CaWON2 in P1 was studied in r²SCAN, where its mean Bader charge (Ca) equals 1.58 e, its mean Bader charge (W) equals 2.70 e, its mean Bader charge (O) equals -1.32 e and its mean Bader charge (N) equals -1.48 e. Li₂CaMg₂ON₂ in R3̄m was studied in r2SCAN+rVV10, where its net moment equals 0.0 μB per atom. Sr₃SmRhO₆ in R3̄c was studied in r²SCAN, where its electron Frohlich coupling equals 4.75, its electron polaron binding equals 261 meV, its hole Frohlich coupling equals 4.76, its hole polaron binding equals 263 meV, its hole polaron mass equals 14 m_e and its mean longitudinal polar phonon equals 51 meV. Sr2MgSn8 in P4/mmm was studied in r²SCAN, where its states at the Fermi level per eV per atom of its element (Sr 4d) equals 0.32, its states at the Fermi level per eV per atom of its element (Sn 5s) equals 0.087 and its states at the Fermi level per eV per atom of its element (Sn 5p) equals 0.56. Within HSE, ivsite (Na₃(HSO₄)(SO₄)) is found to have a calculated band gap of 7.2 eV. Tb₂Mo₃Si₄(100) surface in P2₁/c (outermost layer Si, subsurface Tb) was studied in r²SCAN, where its surface energy equals 1.6 J/m². ScReC₂ in P6₃/mmc was studied in r²SCAN, where its energy of formation equals -0.4 eV per atom. Within r2SCAN+rVV10 shifted to the HSE06 gap, C15H22AlNO in P-1 is found to have a refractive index at 589 nm (at 28° from a) of 1.56, a refractive index at 589 nm (at 21° from b) of 1.72 and a refractive index at 589 nm (nearly perpendicular to the ab plane) of 1.93. Within r²SCAN, Nb4InSnC2 in P-6m2 is found to have a shear modulus of 91.8 GPa, a Young's modulus of 233 GPa, a Poisson ratio of 0.27, a density of 8.24 g/cm³, a hydrostatic bulk modulus of 169 GPa and a universal anisotropy index of 0.17. SnZrICl₅ in P1 was studied in GGA-PBEsol, where its longitudinal speed of sound in a polycrystal equals 2.479 km/s, its transverse speed of sound in a polycrystal equals 1.427 km/s and its elastic Debye temperature equals 151.8 K. Within r²SCAN, HgHfGeO₅ in C2/c is found to have a field gradient Vzz (Ge) of 4.51 ×10²¹ V/m² and a field gradient's asymmetry (Ge) of 0.35. Sc₆Ag₅ in Immm was studied in r²SCAN, where its interband ε2 (0.5 eV) equals 117, its interband ε2 (0.75 eV) equals 46, its interband ε2 (1 eV) equals 23, its interband ε2 (1.25 eV) equals 13, its interband ε2 (1.5 eV) equals 10 and its interband ε2 (2 eV) equals 7.8. Ti₃Rh₂Zn in P3̄m1 was studied in r²SCAN, where its nearest neighbours (Ti–Rh) equals 2.57 Å and its nearest neighbours (Ti–Zn) equals 2.71 Å. Within r2SCAN+rVV10 with HSE06 band edges, a trigonal BaMg₂Bi₂ (0001)/cubic BAs (110) heterostructure is found to have a conduction offset (film less substrate) of -0.69 eV. K₂Ac₂Hf₃O₁₀ in I4/mmm was studied in r²SCAN, where its energy above hull equals 0.0 meV/atom, its cohesive energy equals 6.76 eV/atom, its density equals 7.82 g/cm³ and its formation energy with spin-orbit coupling equals -3.446 eV/atom. Within r2SCAN+U, FeP3O9 in P-1 is found to have a hole mass (at 7° from b) of 11 m_e and a hole mass (at 7° from [101]) of 21 m_e. Within r2SCAN+rVV10 with HSE06 band edges, antisite Cu on the Sc sublattice in CuScSb₂S₅ in Cmc2₁ (at the chemical potential limit most favorable to the defect) is found to have a formation energy with Fermi level at valence band top (charge -2) of 2.59 eV, a formation energy with Fermi level at valence band top (charge -3) of 4.59 eV and a formation energy with Fermi level at valence band top (charge -4) of 5.83 eV. zinc tantalate (ZnTa₂O₆) in C2/m was studied in r²SCAN, where its elastic constant (C44) equals 32.9 GPa, its elastic constant (C55) equals 70.0 GPa, its elastic constant (C66) equals 36.7 GPa, its elastic constant (C15) equals 7.9 GPa, its elastic constant (C25) equals -22.1 GPa and its elastic constant (C35) equals -3.6 GPa. Within HSE, PbCd₃S₄ in Cm (+2% isotropic strain within the (100) plane) is found to have a longest distance from Cd to its first shell of neighbours of 2.670 Å and a strain normal to the (100) plane of -0.715 %. MgIn2N2 in R-3m was studied in r²SCAN, where its distance to the next valence band equals 0.29 eV. Within r²SCAN, Ca3Mg2In9 in Immm is found to have an interband ε2 (3 eV) of 13 and an interband ε2 (5 eV) of 3.6. Within r²SCAN, LaPt₂CuGa in I4̄m2 is found to have a permittivity at 633 nm (ε1) of -0.75 and a permittivity at 633 nm (ε2) of 15. Within r²SCAN, Ba3Sr2Au3 in Cm is found to have a plasma frequency of 1.92 eV, a rms Fermi velocity of 2.92 ×10⁵ m/s, a resistivity times mean free path of 40.7 ×10⁻¹⁶ Ω m², a lowest plasma frequency of 1.23 eV, a highest plasma frequency of 2.67 eV and a resistivity times mean free path along best axis of 21.9 ×10⁻¹⁶ Ω m². Within r²SCAN, ZrAgB in P-3m1 is found to have a field gradient Vzz (Zr) of 4.67 ×10²¹ V/m², a field gradient's asymmetry (Zr) of 0.00, a quadrupole coupling size (Zr) of 19.9 MHz, a highest NQR line (Zr) of 5.96 MHz, a field gradient Vzz (Ag) of 1.20 ×10²¹ V/m² and a field gradient's asymmetry (Ag) of 0.00. Within r2SCAN+rVV10, Rb₂MnU₂S₆ in C2/m is found to have a states at the Fermi level per eV per atom of its element (Mn 3d) of 0.009, a states at the Fermi level per eV per atom of its element (U 6d) of 0.059, a states at the Fermi level per eV per atom of its element (U 5f) of 0.89 and a states at the Fermi level per eV per atom of its element (S 3p) of 0.036. Within r2SCAN+U+rVV10, CsMgFe2Cl8 in P-1 is found to have a mean Bader basin volume (Cs) of 37.9 Å³, a mean Bader basin volume (Mg) of 5.6 Å³, a mean Bader basin volume (Fe) of 12.3 Å³ and a mean Bader basin volume (Cl) of 31.1 Å³. NiHfSnS₃ in Cmcm was studied in HSE, where its calculated band gap equals 0.5 eV. Zn₃Ta₂O₈ in C2/c was studied in r²SCAN, where its depth of the self-trapped electron's level equals 1.45 eV, its electron self-trapping energy equals 0.40 eV and its depth of the level of an electron self-trapped on Ta equals 1.45 eV. A 2D slab of WSTe in Pm (1-layer slab) was studied in optB88-vdW, where its cleavage energy equals 0.4 J/m². Within r²SCAN, RhAu₂Zn₆ in C2/m is found to have a colour CIELAB (L*) of 80, a colour CIELAB (a*) of 0.00, a colour CIELAB (b*) of -2 and a colour CIELAB (C*) of 2. Within r²SCAN, cesium tetradecahydrononaborate (CsB₉H₁₄) in P1̄ is found to have an elastic constant (C11) of 12.6 GPa, an elastic constant (C12) of 6.1 GPa, an elastic constant (C13) of 3.5 GPa, an elastic constant (C22) of 16.5 GPa, an elastic constant (C23) of 10.1 GPa and an elastic constant (C33) of 16.9 GPa. RuSn₂ in I4/mcm was studied in PBEsol+DMFT, where its largest lasting moment of a d shell in the paramagnet equals 0.120 μB, its largest instantaneous moment of a d shell equals 1.456 μB and its mass enhancement of the quasiparticles equals 1.135.